Calculations on ZnRu5Y6 [Cmmm] with r2SCAN yield an interband ε2 (0.5 eV) of 82, an interband ε2 (0.75 eV) of 58, an interband ε2 (1 eV) of 40, an interband ε2 (1.25 eV) of 23, an interband ε2 (1.5 eV) of 18 and an interband ε2 (2 eV) of 13. With r2SCAN, we obtain for SnAu3Ca2 [Fmmm] an interband ε2 (3 eV) of 9.3 and an interband ε2 (5 eV) of 6.2.